DFT results

At the PBEsol level, β-LiAl in Fd-3m (+1% uniaxial strain along [110]) shows an electronic DOS in a window of about ±0.2 eV centered on the Fermi energy of 0.179 states/eV per atom, an average v$_{F}$ of 5.559 10⁵ m/s, an E$_{strained}$ − E$_{unstrained}$ of 0.333 meV/atom and a stress along the uniaxial loading direction (positive for tension) of 0.713 GPa.
At the PET-OMat-S+D3(BJ) (machine-learned potential) level, GaAl$_{2}$P$_{2}$Sb in No. 119 shows a lowest optical phonon frequency at Γ (imaginary shown as negative) of 69.80 1/cm.
At the PET-OMat-S (machine-learned potential) level, MgO in Fm-3m (+2% biaxial strain in the (110) plane, other dimensions held) shows an E$_{strained}$ − E$_{unstrained}$ of 8.869 meV/atom and an average in-plane normal stress (+ tensile, − compressive) of 7.052 GPa.
At the r²SCAN+D4 level, GaGe$_{2}$Br$_{7}$ in No. 2 shows a cell volume per atom of 32.6 Å³/atom.
According to r²SCAN, delafossite CuRhO2 in R-3m has a volumetric mass density of 7.04 g/cm³, an E$_{compound}$ − E$_{competing}$ phases of -33 meV/atom and a cohesive energy (E$_{coh}$) of 4.54 eV/atom.
At the HSE06 level, CaTiN$_{2}$ in No. 59 shows an E$_{compound}$ − E$_{competing}$ phases of -102 meV/atom.
At the PBE level, MnCo in No. 123 shows a formation energy from the elements of -0.07 eV/atom.
According to r²SCAN+rVV10, Na$_{2}$RuNbO$_{6}$ in No. 14 has a volumetric mass density of 5.00 g/cm³, an E$_{compound}$ − E$_{competing}$ phases of 2 meV/atom and a cohesive energy (E$_{coh}$) of 5.39 eV/atom.
According to PBEsol, In$_{3}$AlP$_{4}$ in No. 115 (remark: without LO-TO splitting) has an ω$_{max}$(Γ) of 406 1/cm.
According to r²SCAN+rVV10, VPSe3 in C2/m has a volumetric mass density of 4.71 g/cm³ and a cohesive energy (E$_{coh}$) of 3.92 eV/atom.
At the PBEsol+DMFT at 600 K, paramagnetic level, NiPCl$_{8}$ in No. 216 (double counting: following, kelvin: 600) shows an E$_{g}$ (DMFT, paramagnetic) of 1.7 eV, a largest long-lived local moment of the paramagnet along a single axis from dynamical mean-field theory of 2.6 μ_B and a largest instantaneous local magnetic moment along one axis from DMFT of 2.64 μ_B.
At the r²SCAN level, LaRh$_{3}$Ge$_{2}$ in No. 191 (non-spin-polarized) shows a volumetric mass density of 9.38 g/cm³, a cohesive energy (E$_{coh}$) of 5.56 eV/atom and a density of states at the Fermi energy of 0.26 per eV per atom.
According to PET-OMAD-S (machine-learned potential), CaBe$_{2}$P$_{2}$ in No. 164 has an isotropic average of the lattice thermal conductivity tensor at 300 K of 24.02 W/mK, a κ$_{L}$ (⊥ c, 300 K) of 26.55 W/mK, a c-axis κ$_{lat}$ at 300 K of 18.98 W/mK and a κ$_{l}$,avg (300 K, no isotope scattering) of 24.78 W/mK.
According to r²SCAN, URuSi in No. 62 has a formation energy from the elements of -0.67 eV/atom.
At the PBE level, Cs$_{2}$NaBiO$_{4}$ in No. 11 shows a volumetric mass density of 5.03 g/cm³, an E$_{compound}$ − E$_{competing}$ phases of 21 meV/atom and a cohesive energy (E$_{coh}$) of 3.45 eV/atom.
According to r²SCAN+rVV10, PbPdTe in No. 198 has a theoretical band gap of 0.00 eV.